Eu3ErGa2 (space group Pmc21)
functional: r2SCAN, Reuss's bound at 300 K
bulk modulus (Reuss bound) at room temperature calculated with r²SCAN: 28.1 GPa

Cu6P2S (space group I4/mmm)
functional: r2SCAN, Reuss's bound at 300 K
bulk modulus (Reuss bound) at room temperature calculated with r²SCAN: 106.3 GPa

LiNbTe2 (space group P63/mmc)
functional: r2SCAN, Reuss's bound at 300 K
bulk modulus (Reuss bound) at room temperature calculated with r²SCAN: 49 GPa

LaRe4Ge2 (space group Cmmm)
functional: r2SCAN, Reuss's bound at 300 K
bulk modulus (Reuss bound) at room temperature calculated with r²SCAN: 159.4 GPa